First-principles data

ScSb (100) [Fm-3m]/PtP$_2$ (100) [Pa-3] contact by r2SCAN+rVV10 with HSE06 band edges (remark: this method failed a lab check: a barrier's change between two metals on one substrate) => electron barrier 1.00 eV, hole barrier 0.755 eV
Ta$_5$Si$_3$/Si (111), with Ga segregated at the interface by r2SCAN with HSE06 band edges (remark: this method failed its lab check) => electron barrier 0.45 eV, hole barrier 0.67 eV
P4/mmm NbIr(100) on Cmcm CaPtO3(010) by r2SCAN+rVV10 with HSE06 band edges (remark: this method failed a lab check: a barrier's change between two metals on one substrate) => electron barrier 0.59 eV, hole barrier 2.52 eV
YSi$_2$ (10-10) [P6/mmm]/AlGaAs$_2$ (100) [P-4m2] [zincblende (110)] contact, lattice match 3 by r2SCAN+rVV10 with HSE06 band edges (remark: this method failed a lab check: a barrier's change between two metals on one substrate) => electron barrier 1.23 eV, hole barrier 0.515 eV
W (110)/ZrSiO$_4$ (100) (zircon type) by r2SCAN+rVV10 with HSE06 band edges => electron barrier 1.92 eV
LuS (100) [Fm-3m]/AlGaN$_2$ (100) [Pmc2$_1$] [wurtzite (11-20)] contact by r2SCAN+rVV10 with HSE06 band edges (remark: this method failed a lab check: a barrier's change between two metals on one substrate) => electron barrier 0.53 eV, hole barrier 3.86 eV
Zn (10-10) contact to monolayer MoSe$_2$ by r2SCAN+rVV10 with HSE06 band edges (remark: this method failed a lab check: a barrier's change between two contacts, against spectra) => electron barrier 0.713 eV, hole barrier 1.09 eV
CuSe$_2$/Si (111) by r2SCAN with HSE06 band edges (remark: this method failed its lab check) => electron barrier 0.61 eV, hole barrier 0.51 eV
P63/mmc Ti2GaN(0001) on P63mc CdSe(0001)A by r2SCAN+rVV10 with HSE06 band edges (remark: this method failed a lab check: a barrier's change between two metals on one substrate) => electron barrier 0.04 eV, hole barrier 1.42 eV
AcH$_2$ (111) [Fm-3m]/Cs$_2$ZrCl$_6$ (111) [Fm-3m] contact by r2SCAN+rVV10 with HSE06 band edges (remark: this method failed a lab check: a barrier's change between two metals on one substrate) => electron barrier 0.385 eV, hole barrier 4.54 eV
TiAl$_3$ (112) [I4/mmm]/La$_2$Hf$_2$O$_7$ (110) [Fd-3m] contact by r2SCAN+rVV10 with HSE06 band edges (remark: this method failed a lab check: a barrier's change between two metals on one substrate) => electron barrier 2.06 eV, hole barrier 3.85 eV
Pt2Sn3 on Si(110) by r2SCAN with HSE06 band edges (remark: this method failed its lab check) => electron barrier 0.64 eV, hole barrier 0.47 eV